DFT results

* CdO [Pm-3n], (111) surface, 7.2 Å film: MACE-MPA-0+D3(BJ) (machine-learned potential) surface energy 0.67 J/m2; vs experimental value: CdO (Fm-3m): mean surface energy 0.5 J/m² (rough surface enthalpy from heat of dissolution of powder, heat of solution calorimetry)
* Lu2Ru1.5Sn0.5O7 [Fd-3m], random alloy: DFT (r2SCAN) volume 11.8 Å³/atom
* sodium yttrium diphosphate [No. 4]: DFT (r2SCAN) nearest neighbours (P–O) 1.51 Å, nearest neighbours (Y–O) 2.19 Å, nearest neighbours (Na–O) 2.33 Å
* Ca$_{3}$Si$_{2}$As$_{4}$ [No. 14]: DFT (r2SCAN) energy above hull 0.0 meV/atom, cohesive energy 4.00 eV/atom, density 3.69 g/cm³
* Al$_{4}$GeO$_{8}$ [No. 12], electron carriers: r²SCAN with spin–orbit coupling Seebeck coefficient at 300 K (doping 1e+18 per cm³) -386 μV/K, Seebeck coefficient at 300 K (doping 1e+19 per cm³) -197 μV/K, Seebeck coefficient at 300 K (doping 1e+20 per cm³) -61 μV/K
* ditantalum pentoxide [No. 12], -0.75% biaxial strain in the (010) plane: DFT-PBEsol hole mass (harmonic mean over directions) 1.249 m_e, energy relative to the unstrained cell 1.062 meV/atom, mean in-plane stress, positive in tension -1.076 GPa
* Be3Zn3S4Te2 [P3m1], +1.5% biaxial strain in the (0001) plane, other dimensions held: DFT (LDA) calculated smallest direct gap 1.207 eV
* Np$_{3}$AgTl$_{4}$O$_{12}$ [No. 229]: DFT (r2SCAN) states at Fermi level with spin-orbit coupling 0.70 per eV per atom